Simulation summary

Q: What does r²SCAN give for CaYIr$_2$Ge$_4$ (space group Immm)?
A: The DOS at E$_F$ is 0.31 per eV per atom.

Task: estimate the r²SCAN result for Y$_4$Rh$_2$CuGa (space group P4/mmm).
Answer: imaginary part of the interband dielectric function at 3 eV 9.2 and imaginary part of the interband dielectric function at 5 eV 11

Q: What does r²SCAN give for SbO(PO$_4$) (space group C2/c)?
A: The ω$_{max}$ is 1199 cm^-1, the maximum ω$_{LO}$(Γ) is 1199 cm^-1, the arithmetic mean of the phonon frequencies is 499 cm^-1, the Debye temperature θ$_D$ from the average phonon frequency is 957 K, the width of the widest forbidden frequency range between phonon bands is 119 cm^-1 and the vibrational zero-point energy is 92.8 meV/atom.

Q: What does r²SCAN give for BaNi$_3$Cu$_2$ (space group P6/mmm)?
A: The intraband plasma frequency is 2.95 eV, the r.m.s. Fermi speed is 2.46 ×10⁵ m/s, the interconnect figure of merit ρλ is 18.8 ×10⁻¹⁶ Ω m², the lowest Drude plasma frequency is 2.57 eV, the largest intraband plasma frequency is 3.58 eV and the ρ × λ (best axis) is 14.3 ×10⁻¹⁶ Ω m².

Q: What does r2SCAN+rVV10 give for Mg3SnTe4 (space group P2/c) (at 300 K)?
A: The force from third-order IFCs as % of that from second-order IFCs at classical thermal displacements is 25 and the percentage contribution of four-phonon processes to the scattering of heat-carrying phonons is 11.

Task: estimate the HSE06 result for interstitial Au in amorphous HfO2 (remark: this method missed its lab check; a learned potential made the glass).
Answer: 1σ site-to-site variation in the vertical trap level above E$_V$, charge state change 0 to -1 0.40 eV and 1σ site-to-site variation in the vertical trap level above E$_V$, charge state change -1 to 0 0.53 eV

Q: What does r2SCAN+rVV10 give for Sn$_3$SbAs$_2$ (space group P-3m1)?
A: The calculated electronic band gap is 0.00 eV.

Task: estimate the B3PW91 result for LaMnSbO$_6$ (space group P312) ((10-10) in-plane biaxial strain of -3%, no out-of-plane cell relaxation).
Answer: maximum local spin moment 2.844 Bohr magnetons

Q: What does rSCAN give for Se substituting for O in Zr3O (space group R-3c) (1 in 8)?
A: The DOS near E$_F$ (about ±0.4 eV) is 0.594 states/eV per atom.

Task: estimate the r²SCAN result for RbCuNpS$_3$ (space group Cmcm).
Answer: Pugh's ratio B/G 1.60, v$_l$ 3.52 km s⁻¹, sound velocity v$_T$ (shear mode) 2.06 km s⁻¹, average speed of sound 2.28 km s⁻¹, θ$_D$ 232 K and lower limit of lattice thermal conductivity 0.50 W m⁻¹ K⁻¹

Q: What does r2SCAN with HSE06 band edges give for F on O's site in BiGaTeO6 (space group P312)?
A: The ZPL (h⁺ capture at q = -1) is 1.87 eV, the lattice reorganization energy λ (h⁺ capture, initial q = -1) is 1.16 eV, the average phonon energy for hole capture in charge state -1 is 52 meV, the Huang–Rhys factor S (lower bound, hole capture, q = -1) is 22.1, the classical barrier height E$_b$ for nonradiative h⁺ capture at q = -1 is 0.11 eV and the photoluminescence peak energy for radiative recombination of a valence-band hole with the defect in charge state -1 is 0.71 eV.

Task: estimate the r²SCAN result for BiPdSbO$_6$ (space group P-31c).
Answer: bismuth 6s occupation number per atom 1.8, Bi 6s-band center vs. VBM (occupied states) -8.30 eV, bismuth 6p occupation number per atom 1.2, Bi 6p-band center vs. VBM (occupied states) -4.21 eV, palladium 4d occupation number per atom 7.9 and Pd 4d-band center vs. VBM (occupied states) -3.84 eV

Q: What does r²SCAN give for body-centered cubic Li?
A: The number of interstitial electrons per formula unit is 0.83.

Task: estimate the r2SCAN+rVV10 result for a film of hexagonal Ti$_2$AlC(0001) on trigonal BaSb$_2$O$_6$(10-11) (remark: this method failed a lab check: work of separation).
Answer: W$_{sep}$ 5.65 J/m²

Q: What does HSE06 give for CsGeP (space group P6$_3$mc)?
A: The calculated smallest direct gap is 0.99 eV and the calculated band gap in the presence of spin-orbit coupling is 0.76 eV.

Task: estimate the r2SCANh result for Al$_{35}$GeAs$_{18}$P$_{18}$ (space group Pm).
Answer: average volume per atom 21.6 Å3/atom

Q: What does PET-MAD-S 1.6+D3(BJ) (machine-learned potential) give for Sn$_3$PtS$_8$ (space group P-3m1)?
A: The lowest q = 0 optical phonon frequency ν$_{opt}$ (minus sign if imaginary) is 20.41 cm^-1.

Q: What does HSE06+D3(BJ) give for In4PbGe3Te4 (space group Pm)?
A: The calculated minimum direct energy gap is 0.168 eV.

Q: What does r²SCAN give for LaScAu$_2$Ga$_2$ (space group P-3m1)?
A: The average Bader volume per La atom is 23.2 Å3, the average Bader volume per Sc atom is 11.0 Å3, the average Bader volume per Au atom is 27.6 Å3 and the average Bader volume per Ga atom is 18.4 Å3.

Task: estimate the HSE06 without dispersion (on r2SCAN+rVV10's structures) result for CdC$_2$O$_2$N$_2$H$_6$I$_2$ (space group P-1) (scheme: MBD-FI, parts: chains).
Answer: interchain E$_b$ (HSE06, no vdW) 175 meV/Å

Q: What does PBEsol give for Ga2Al2NAs3 (space group P-4m2) (+2.25% biaxial strain in the (001) plane)?
A: The optical transition energy (median) is 4.059 eV, the strain energy is 7.514 meV/atom and the avg. in-plane stress (+ = tension) is 2.699 GPa.

Task: estimate the r2SCAN + spin-orbit coupling result for K$_3$Cu$_3$As$_2$ (space group R-3m).
Answer: valence-band spin splitting 0.00 meV, α (VB spin splitting) 0.00 eV Å, energy separation of the spin-split conduction bands 0.00 meV and spin-splitting parameter α of the conduction band 0.00 eV Å

Task: estimate the r²SCAN result for Hf$_6$Pd$_7$Al$_{16}$ (space group Fm-3m).
Answer: average linear TEC at T = 1000 K 10.5 ×10⁻⁶ K⁻¹ and average linear TEC at T = 1300 K 10.5 ×10⁻⁶ K⁻¹

Q: What does r²SCAN give for Hf$_2$V$_3$Pt (space group R-3m)?
A: The bulk modulus K is 188 GPa.